DFT results

Zr3Ru [P4/mmm] by DFT (r2SCAN) => occupation n_4d per Zr atom 3.1, occupied Zr 4d band center relative to the Fermi level -1.64 eV, occupation n_4d per Ru atom 7.4, occupied Ru 4d band center relative to the Fermi level -2.60 eV
Sc4Zn3CuSn4 [Imm2] by DFT-PBEsol => calculated band gap 0.00 eV
cubic Lu1 Np1 O6 Ra2 [Fm-3m, no. 225] by DFT (r2SCAN) => calculated band gap 1.08 eV
alluaudite Na2MnFe2(PO4)3 by r2SCAN+U => electric field gradient V_zz at Mn 3.16 ×10²¹ V/m², electric field gradient asymmetry η at the manganese nucleus 0.58, Mn quadrupolar coupling magnitude 25.2 MHz, maximum manganese nuclear quadrupole resonance (NQR) frequency 7.14 MHz, electric field gradient V_zz at Fe 6.33 ×10²¹ V/m², electric field gradient asymmetry η at the iron nucleus 0.30